{"compound": "YbPd2Pt", "space_group": "P4/mmm", "method": "OFR2", "unit cell volume [Å³]": 63.94, "number of atoms in the cell": 4}
{"compound": "Ti3TaIn2", "space_group": "P4/mmm", "method": "r²SCAN-L", "unit cell volume (Z = 1) [Å³]": 111.8}
{"compound": "Pd6Ge2Si", "space_group": "P-6", "method": "MACE-MPA-0 (machine-learned potential)", "unit cell volume [Å³]": 136.8, "number of atoms in the cell": 9}
{"compound": "B19 TiPt", "space_group": "Pmma", "method": "PBE0", "unit cell volume (4 atoms) [Å³]": 61.44}
{"compound": "Na3LiBe2F8", "space_group": "P-3m1", "method": "r²SCAN", "unit cell volume [Å³]": 147.1, "number of formula units Z": 1}
{"compound": "LiSrAlAs2", "space_group": "I-4m2", "method": "r²SCAN", "unit cell volume [Å³]": 215.7, "number of formula units Z": 2, "volume per atom [Å³]": 21.57}
{"compound": "TiW17Se36", "space_group": "P-6m2", "method": "r²SCAN+rVV10", "unit cell volume [Å³]": 1117, "number of formula units Z": 1}
{"compound": "GaFe", "space_group": "Pm-3m", "method": "GGA-PBEsol", "unit cell volume [Å³]": 23.25, "number of atoms in the cell": 2}